Calculated properties

Formula  Symmetry  Case  lab value  Functional  Remark  Result
monoclinic Sr3Si2P4  C2/c  300 K  -  r2SCAN+rVV10  -  phononic part of the thermal conductivity for heat flow along the crystallographic a axis 3.7 W/(m K); κL along b 3.4 W/(m K); lattice thermal conductivity κl in the c direction 3.7 W/(m K)
In(101) on ScPO4(100) (zircon structure)  -  -  -  r2SCAN+rVV10 with HSE06 band edges  -  ΦBn 1.82 eV
tetragonal NbGe2  I4/mmm  -  -  vdW-DF2  -  N(E) within ~0.2 eV of EF 0.383 states/eV per atom; Fermi velocity averaged over the Fermi surface 6.008 10⁵ m/s
K2CeU2Se6  C2/m  -  -  r2SCAN+rVV10  -  magnitude of the Ce spin magnetic moment with spin-orbit coupling 1.03 μB; magnitude of the U spin magnetic moment with spin-orbit coupling 2.21 μB; net μ_spin (SOC) 5.76 μB per formula unit
Sr2Ir2Al  C2/c  -  -  r²SCAN  -  electron occupation of the 5d subshell per iridium atom 8.5; barycentre of the filled part of the Ir 5d band referenced to the Fermi energy -2.09 eV; electron occupation of the 3p subshell per aluminum atom 2.2; barycentre of the filled part of the Al 3p band referenced to the Fermi energy -2.77 eV
BaMg3Pt2  C2/m  -  -  r²SCAN  -  electronic density of states N(EF) with SO coupling 0.41 per eV per atom
Mg2NiAu3Zn10  Cm  -  -  GGA-PBEsol  -  formation energy per atom -0.18 eV atom⁻¹
monoclinic Au4Sn2Bi3(100) slab  C2/m  film 11.8 angstroms in thickness  -  r2SCAN+SOC  doubtful: it includes the strain energy of another functional's geometry  surface formation energy 0.49 J/m^2
monoclinic Nb5Te8  C2/m  -  -  HSE  -  calculated energy gap 0.00 eV
trigonal KAgSnCl6  P312  -  -  PET-OMat-S (machine-learned potential)  -  GH 4.00 GPa; E_Hill 10.89 GPa; elastic constant C11 25.00 GPa; elastic constant C12 16.35 GPa; elastic constant C13 8.15 GPa; elastic constant C33 13.46 GPa
monoclinic PdIn8Sn2  C2/m  -  -  r²SCAN  -  46 component of the elastic stiffness tensor in Voigt notation 10.0 GPa
triclinic MnN2S2  P-1  -  -  r2SCAN+rVV10 and PBEsol+U  -  static k value 12.7
SrGa2Se4  I422  -  -  r2SCAN+rVV10  -  modulus of elasticity in shear 23.0 GPa; elastic modulus (E) 56.9 GPa; Poisson ratio (ν) 0.24; mass per unit volume 4.88 g/cc; bulk modulus 35.4 GPa; universal anisotropy 0.46
cubic IrPt7  Fm-3m  -  -  r²SCAN  -  interband contribution to ε2 at 0.5 eV 149; interband contribution to ε2 at 0.75 eV 69; interband contribution to ε2 at 1 eV 46; interband contribution to ε2 at 1.25 eV 37; interband contribution to ε2 at 1.5 eV 31; interband contribution to ε2 at 2 eV 22
monoclinic NaVO2(IO3)2·H2O  P21  -  -  r2SCAN+rVV10 shifted to the HSE06 gap  -  optical absorption edge at 1 μm⁻¹ (direct transitions only) 4.51 eV; calculated absorption onset relative to the band gap 0.09 eV; optical absorption edge at 10 μm⁻¹ (direct transitions only) 4.57 eV; optical absorption coefficient for vertical transitions at a wavelength of 589 nm 0.00 per μm; ideal PCE at 0.5 μm absorber thickness (direct transitions only) 0.0 %
tetragonal CuZnNiF6  P42nm  -  -  r2SCAN+U and HSE06  -  highest polar LO phonon frequency 553 1/cm
tetragonal SrB2C2  I4/mcm  -  -  r²SCAN  -  position of the strongest infrared absorption band 1073 1/cm; maximum IR mode intensity 10487 km/mol; total intensity of the IR-active modes 12301 km/mol; highest polar LO phonon frequency 1220 1/cm
monoclinic RbMnAuCl6  C2  -  -  r2SCAN+U+rVV10 shifted to the HSE06 gap  -  calculated absorption onset relative to the band gap 0.05 eV; optical absorption edge at 10 μm⁻¹ (direct transitions only) 2.85 eV; optical absorption coefficient for vertical transitions at a wavelength of 589 nm 3.1 per μm; ideal PCE at 0.5 μm absorber thickness (direct transitions only) 19.1 %
rhombohedral BaGa2As2O7  R32  -  -  r²SCAN  -  max. EO coefficient rij 2.26 pm/V; maximum electro-optic figure of merit n³r 12.6 pm/V; maximum electro-optic figure of merit n³r/ε (ε along the field) 1.05 pm/V
ScVTe2O8  P21/c  -  -  r2SCAN+rVV10 shifted to the HSE06 gap  -  long-wavelength index of refraction 2.13; clamped-ion dielectric permittivity ε(∞) 4.54; index of refraction at 589 nm 2.20; optical birefringence (λ → ∞) 0.115; birefringence at a wavelength of 589 nm 0.129; Abbe number (νd) 23
tetragonal KSc3Zr2Os2Ir2Au2  P4/mmm  -  -  GGA-PBEsol  -  compression modulus 110 GPa
tetragonal NbNi8RhAl2  P4/mmm  -  -  r²SCAN  -  Nb 4d projected DOS at the Fermi level (states/eV per Nb atom) 0.24; Ni 3d projected DOS at the Fermi level (states/eV per Ni atom) 0.81; Rh 4d projected DOS at the Fermi level (states/eV per Rh atom) 0.40; Al 3p projected DOS at the Fermi level (states/eV per Al atom) 0.086
cubic Cs7Co7O16  P-43m  -  -  r2SCAN+U  -  mass per unit volume 4.39 g/cc; energy above the lowest-energy combination of other phases 121 meV per atom
orthorhombic AgBiO3  Cmmm  -  -  r²SCAN  -  resistivity × MFP, worst axis 48.4 ×10⁻¹⁶ Ω m²
SrSnSiO5  C2/c  -  -  r²SCAN  -  position of the strongest infrared absorption band 849 1/cm; maximum IR mode intensity 949 km/mol; total intensity of the IR-active modes 5680 km/mol; highest polar LO phonon frequency 981 1/cm
Sc2Mg2Ru  I4/mmm  -  -  r²SCAN  -  Sc 3d projected DOS at the Fermi level (states/eV per Sc atom) 0.43; Ru 4d projected DOS at the Fermi level (states/eV per Ru atom) 0.31
cubic La2Zr2O7  Fd-3m  V_La defect  -  r2SCAN with HSE06 band edges  -  transition level ε(3+/2+) measured from the VBM 0.38 eV; transition level ε(3+/2+) measured down from the CBM 5.23 eV
orthorhombic Pd6AuZn5  Immm  -  -  r²SCAN  -  reflectivity (450 nm) 52 %; reflectivity (550 nm) 54 %; reflectivity (633 nm) 62 %; reflectivity (650 nm) 62 %
Zr3NbZn2  Cmmm  -  -  r²SCAN  -  average net Bader charge per Zr atom 0.98 e; average net Bader charge per Nb atom -0.82 e; average net Bader charge per Zn atom -1.05 e
orthorhombic SrTiO3  Imma  -  SrTiO3 (Pm-3m): band gap = 3.2 eV (298 K)  HSE  -  calculated energy gap 3.38 eV
MgSeO4  Cmcm  on the lattice of MgMoO4  -  HSE  -  calculated energy gap 4.93 eV
orthorhombic CePtSn  Pnma  -  -  r²SCAN  -  CIE L* 74; a* -1